compound  space group  method  remark  result
La6PdI10  P-3m1  r2SCAN+rVV10  the magnetic order is undecided  total magnetization per formula unit 0.00 Bohr magnetons
AgAlSeS  I2_12_12_1  r2SCAN+rVV10  -  magnetic moment 0.00 μB per formula unit
Ta4V2FeCo  P4/mmm  DFT (PBEsol)  -  total magnetic moment 0.34 μB per formula unit
Sr2AgSc2Ge2VO12  I4_1/acd  DFT (r2SCAN)  -  total spin moment 0.00 μB per formula unit